First-principles data

With r2SCAN+U, we obtain for SrV2(P2O7)2 (P-1) a conventional cell volume of 259.3 Å³, a number of formula units Z of 1 and a volume per atom of 12.35 Å³.
Calculations on Heusler SnVNi2 with SevenNet-l3i5 (machine-learned potential) yield a unit-cell volume (Z = 4) of 220.9 Å³.
Calculations on LiCsCl2 (P4/nmm, #129) with DFT (r2SCAN) yield a unit cell volume of 228.2 Å³ and a number of formula units Z of 2.
Calculations on In9Co2Sm3 (C2/m, #12) with DFT (PBE) yield a cell volume V of 653.0 Å³ and a number of formula units Z of 2.
With DFT (r2SCAN), we obtain for PbAg4 (R-3m, #166) a unit cell volume (hexagonal axes, 15 atoms) of 301.4 Å³.
With r2SCAN+rVV10, we obtain for MoW3Ta3LaS14 (P6_3/m, #176) a volume of the conventional unit cell of 898.5 Å³ and a number of formula units Z of 2.
Calculations on ZnCd3TeSe3 (Amm2, #38) with AM05 yield a unit-cell volume (16 atoms) of 450.1 Å³.
With PBEsol+D3(BJ), we obtain for zinc-blende GaAs (F-43m) a cell volume of 179.6 Å³, a number of formula units Z of 4 and a volume per atom of 22.45 Å³.
With PET-OMAD-S (machine-learned potential), we obtain for BiAlTi4 (C2/m, #12) a volume of the conventional unit cell of 210.7 Å³ and a number of atoms in the cell of 12.
With DFT (PBEsol), we obtain for MgHg3S2Se2 (R-3m) a cell volume V (hexagonal axes, 24 atoms) of 502.8 Å³.
With PBE+U, we obtain for K3Ni2ZnF9 (P63/mmc) a unit-cell volume (30 atoms) of 426.3 Å³ and a volume per atom of 14.21 Å³.
Calculations on Al5Cu2PtNi2 (P3m1, #156) with DFT (r2SCAN) yield a unit-cell volume of 141.2 Å³ and a number of atoms in the cell of 10.
Calculations on NpRb3F6 (P2_1/c, #14) with r2SCAN+U yield a unit cell volume of 442.0 Å³, a number of formula units Z of 2 and a volume per atom of 22.10 Å³.
Calculations on MgSc2In3 (P2/m) with vdW-DF3-opt1 yield a cell volume of 129.9 Å³ and a number of atoms in the cell of 6.
Calculations on Pd3Ge4 (C2/m, #12) with DFT (r2SCAN) yield a unit cell volume of 240.0 Å³ and a number of atoms in the cell of 14.
Calculations on antifluorite Mg2Sn (Fm-3m) with DFT (PBE) yield a unit cell volume of 315.9 Å³ and a number of formula units Z of 4.
With r2SCAN+U+rVV10, we obtain for Ni3NaO6 (C2/m, #12) a unit cell volume (Z = 2) of 225.0 Å³.
With r2SCAN+U, we obtain for V2Ni2O7 (P2_1/c, #14) a volume of the conventional unit cell of 499.8 Å³, a number of atoms in the cell of 44 and a volume per atom of 11.36 Å³.
Calculations on SnK2F6 (P-31m, #162) with DFT (PBEsol) yield a unit cell volume of 160.1 Å³ and a number of formula units Z of 1.
Calculations on Bi3Sr6IBr2 (C2/m, #12) with DFT (r2SCAN) yield a volume of the conventional unit cell (Z = 2) of 940.9 Å³.
Calculations on SnSi2O6 (C2) with SevenNet-l3i5 (machine-learned potential) yield a volume of the conventional unit cell (Z = 2) of 265.8 Å³ and a volume per atom of 14.77 Å³.
With r2SCAN+rVV10, we obtain for ZnCu2SiTeS3 (P1, #1) a unit cell volume of 157.0 Å³ and a number of formula units Z of 1.
With hybrid DFT (HSE06), we obtain for CuCs5As2 (R-3m, #166) a volume of the conventional unit cell (hexagonal axes) of 952.3 Å³ and a number of formula units Z of 3.
Calculations on CdHg2Br6 (C222, #21) with rev-vdW-DF2 yield a unit cell volume (Z = 2) of 599.9 Å³ and a volume per atom of 33.33 Å³.
Calculations on Mn4Zn3Al (Im-3m) with DFT (r2SCAN) yield a volume of the unit cell of 229.3 Å³ and a number of atoms in the cell of 16.
Calculations on RuMgSi (Fdd2, #43) with DFT (r2SCAN) yield a unit cell volume of 333.8 Å³ and a number of formula units Z of 8.
With hybrid DFT (HSE06), we obtain for AgLuTe2 (P-42_1m, #113) a unit cell volume (8 atoms) of 231.1 Å³.
With DFT (PBE), we obtain for RuAl5 (R-3c) a cell volume (hexagonal axes) of 539.8 Å³, a number of atoms in the cell of 36 and a volume per atom of 14.99 Å³.
Calculations on Ga3InSe3S (P3m1, #156) with PET-OMAD-S+D3(BJ) (machine-learned potential) yield a unit-cell volume (8 atoms) of 185.4 Å³.
Calculations on Zn3S2Se (R3m, #160) with PET-OMat-S (machine-learned potential) yield a volume of the unit cell (hexagonal axes, 36 atoms) of 767.5 Å³.
With DFT (r2SCAN), we obtain for FeNiF5 (P-1, #2) a unit cell volume of 159.2 Å³ and a number of formula units Z of 2.
With PET-OMat-S (machine-learned potential), we obtain for CaSrCl4 (P4/mmm, #123) a unit cell volume of 164.2 Å³ and a number of formula units Z of 1.